orthorhombic Ba6TeS4 [Cmcm], at 300 K by r2SCAN+rVV10 -> cubic anharmonicity of the forces at classical thermal amplitudes as a percentage of the harmonic term 22, percent 4-phonon contribution to τ⁻¹ of heat-carrying phonons 13, coherence contribution to lattice thermal conductivity in percent 7
orthorhombic Sc2Pt3Si5 [Cmc21] by r2SCAN meta-GGA -> density of electronic states at εF 0.16 per eV per atom